| compound | symmetry | system | theory | result |
|---|---|---|---|---|
| Y2Cu4Zn3Al | P-4m2 | - | r2SCAN meta-GGA | reflectance (450 nm) 40 %; reflectance (550 nm) 69 %; reflectance (633 nm) 77 %; reflectance (650 nm) 78 % |
| Cu(001) on top of polar orthorhombic hafnia-structured HfO2(210) | - | - | r²SCAN+rVV10 with HSE06 band edges | electron barrier 2.69 eV |
| C24H22O12P4Rb2 | P-1 | - | r²SCAN+rVV10 shifted to the HSE06 gap | onset of direct absorption at 1 per μm 3.90 eV; computed onset above band gap 0.02 eV; onset of direct absorption at 10 per μm 3.98 eV; direct absorption at 589 nm 0.00 per μm; efficiency of an ideal solar cell 0.5 μm thick by direct absorption 0.1 % |
| chalcopyrite-type CuPN2 | - | - | strained cells' stresses (r²SCAN+rVV10) | longitudinal modulus, as AMSET was given it 372 GPa |
| SrLa2ZrO6 | R3 | - | r2SCAN meta-GGA | powder d 1.29 pm/V; largest d with pump and harmonic polarised alike 1.95 pm/V; Miller ratio 0.044 pm/V |
| Sr2BeHfS5 | Cmc2_1 | - | r2SCAN meta-GGA | electron density of states mass 0.77 m_e; effective density of conduction states at 300 K 1.7e+19 per cm³; distance to the next conduction band 0.26 eV; hole mass 1.5 m_e; hole density of states mass 1.9 m_e; effective density of valence states at 300 K 6.5e+19 per cm³ |
| Rb3Mg2Br7 | Cmmm | - | r²SCAN+rVV10 shifted to the HSE06 gap | refractive index at 589 nm (along a) 1.79; refractive index at 589 nm (along b) 1.79; refractive index at 589 nm (along c) 1.80 |
| TiTa2C3 | Immm | - | r2SCAN meta-GGA | nearest neighbours (Ta–C) 2.20 Å; nearest neighbours (Ti–C) 2.20 Å |
| Rb2Tl2ZnF6 | C2/m | - | r2SCAN meta-GGA | mean electron effective mass 0.88 electron masses |
| LaYO2(O2) | Cm | temperature: 300 | HSE06 hybrid DFT | lattice thermal conductivity in its best direction at 300 K by the Boltzmann equation in HSE06 8.46 W/(m K); mean lattice thermal conductivity with one isotope of each element at 300 K by the Boltzmann equation in HSE06 7.43 W/(m K); share of the heat-carrying phonons' scattering that is by four-phonon collisions at 300 K by the Boltzmann equation in HSE06 5.0 %; free path beyond which half of the heat is carried at 300 K by the Boltzmann equation in HSE06 27.2 nm; lattice thermal conductivity along a at 300 K by the Boltzmann equation in HSE06 8.31 W/(m K); lattice thermal conductivity along b at 300 K by the Boltzmann equation in HSE06 7.91 W/(m K) |
| ScNiAs | F-43m | - | r2SCAN meta-GGA | formation energy -1.08 eV per atom |
| TaNb2Au | P4mm | - | r2SCAN meta-GGA | nearest neighbours (Nb–Nb) 2.81 Å; nearest neighbours (Ta–Nb) 2.82 Å; nearest neighbours (Ta–Au) 2.88 Å |
| C15H15FN4O2S2 | P-1 | - | r²SCAN+rVV10 | formation energy -0.13 eV per atom |
| BaAg2SnSe3S | P1 | - | r²SCAN+rVV10 | formation energy -0.88 eV per atom |
| tetragonal BaTe2(101) on a monoclinic Ba2ZnO3(001) substrate | - | - | r²SCAN+rVV10 | work of separation 0.81 J/m²; shortest distance across 2.13 Å; interface dipole 1.46 eV |
| Ru2NbSi | P4/mmm | - | r2SCAN meta-GGA | formation energy -0.52 eV per atom |
| Ga4AsBi3 | P-43m | - | TASK | density of states within about 0.2 eV of the Fermi level 0.016 states/eV per atom |
| NaMnBi | P4/nmm | - | r²SCAN+rVV10 shifted to the HSE06 gap | computed onset above band gap 0.05 eV; onset of direct absorption at 10 per μm 1.64 eV; direct absorption at 589 nm 18 per μm; efficiency of an ideal solar cell 0.5 μm thick by direct absorption 31.3 % |
| Ca3Mg2Au2P4 | P-3m1 | - | r2SCAN meta-GGA | states at Fermi level with spin-orbit coupling 0.014 per eV per atom |
| FeBe4Al | F-43m | - | r2SCAN meta-GGA | states at the Fermi level per eV per atom of its element (Fe 3d) 0.92; states at the Fermi level per eV per atom of its element (Al 3p) 0.12 |
| ScHfRhCo(1 1 0) surface | F-43m | thickness t = 8.9 Å | optB86b-vdW | work function 4.24 eV |
| Pb2B2O5 | P1 | - | HSE06 hybrid DFT | computed band gap 3.76 eV |
| Ba3SiAs4 | Pnma | - | HSE06 hybrid DFT | computed band gap 1.64 eV |
| Ta2MoN | Pmn2_1 | - | r2SCAN meta-GGA | density 14.03 g/cm³; energy above competing phases 100 meV/atom; cohesive energy 7.28 eV/atom; states at Fermi level 0.45 per eV per atom |